Simulation summary

## Mg2CdZnSe2S2 (#8)
r²SCAN+D3(BJ)-ATM results
remark: doubtful
harmonic average of the effective mass of holes over crystal directions: 0.632 m₀

## RbMgRhF6 (#74)
HSE06 results
calculated VBM–CBM gap: 3.74 eV

## NdPdAs (#194)
r²SCAN + spin-orbit coupling results
remark: The undoped crystal's own electrons and holes change the coefficient by 10 μV/K or more up to 10²⁰ per cm³ at 300 K, up to 10²¹ at 600 K and up to 10²¹ at 900 K, and the second set's often at heavier doping and lower temperature too. Those values, of which some even have their sign reversed, hang on the overlap, and on giving electrons and holes the same relaxation time. r2SCAN can close a real gap. In the DFT code and without spin-orbit coupling, HSE06 gives these bands no gap
intrinsic S at room temperature: -7 uV/K
intrinsic S at 600 K: -13 uV/K
intrinsic S at 900 K: -15 uV/K

## Hf3Be4C5 (#166)
r2SCAN results
intrinsic resistivity at 300 K: 14.9 micro-ohm cm

## orthorhombic PtSi
r2SCAN results
shear modulus G: 76.5 GPa
modulus of elasticity: 202 GPa
transverse contraction ratio: 0.32
D_calc: 12.3 g/cm3
K: 188 GPa
universal anisotropy index (5G_V/GR + KV/KR − 6): 0.30
measured: density 12.4 g/cm³ (MnP type)

## Zr5In2Si2 (Cmce)
r2SCAN results
electric field gradient Vzz at In: 13.6 ×10²¹ V/m²
electric field gradient asymmetry η at the indium nucleus: 0.19
size of the In NMR quadrupolar coupling CQ: 254 MHz
In NQR frequency ν_NQR (highest line): 42.3 MHz
electric field gradient Vzz at Si: 1.59 ×10²¹ V/m²
electric field gradient asymmetry η at the silicon nucleus: 0.29

## ordered Ti2Te2.5S0.5 (#12)
r2SCAN results
Bader partial charge averaged over Ti sites: 1.44 e
Bader partial charge averaged over Te sites: -0.80 e
Bader partial charge averaged over S sites: -1.76 e

## Zr3Re10N20 (#51), V_N (q = 0)
r2SCAN results
vacancy-induced change in total magnetic moment: 0.00 μB

## Na3BS3 (#15)
r²SCAN+rVV10 results
net spin moment: 0.00 μ_B/atom

## CuAl2-type In2Cu
r2SCAN results
D_calc: 8.309 g/cm3
mean NN distance: 2.769 Å
length of lattice vector a: 6.618 Å
length of lattice vector c: 5.351 Å
mean distance d_avg of the 15 nearest atoms from the In site: 3.223 Å

## YC2 in contact with AlGaAs2 (001)
r2SCAN results
specific interface energy γi: 0.39 J/m2

## ordered Si0.5Ge0.5O2 (#30)
HSE06+BSE results
refractive index at λ = 589 nm from the Bethe–Salpeter equation: 1.892

## BaAl2Se4 (Cccm)
DD-RSH-CAM results
calculated lowest direct bandgap: 4.767 eV

## MgIn2F8 (#12)
r2SCAN results
hole effective mass at 3 degrees from the crystallographic c direction: 3.2 m₀
m* of holes at 3° from the normal to (100): 8.1 m₀
hole effective mass along the b axis: 10 m₀

## TlMnPaSe4 (P21/m)
r²SCAN+rVV10 results
Bader partial charge averaged over Tl sites: 0.63 e
Bader partial charge averaged over Mn sites: 1.04 e
Bader partial charge averaged over Pa sites: 2.14 e
Bader partial charge averaged over Se sites: -0.95 e

## CuInSeS (#9)
r²SCAN + spin-orbit coupling results
remark: The undoped crystal's own electrons and holes change the coefficient by 10 μV/K or more up to 10¹⁸ per cm³ at 300 K, up to 10¹⁹ at 600 K and up to 10²⁰ at 900 K, and the second set's often at heavier doping and lower temperature too. Those values, of which some even have their sign reversed, hang on the gap, and on giving electrons and holes the same relaxation time. r2SCAN usually makes a gap too narrow. HSE06 gives these bands a gap of 1.00 eV
σ3/τ (undoped, 300 K): 0.015 ×10¹⁸ per Ω m s
σ3/τ (undoped, 600 K): 0.40 ×10¹⁸ per Ω m s
σ3/τ (undoped, 900 K): 1.4 ×10¹⁸ per Ω m s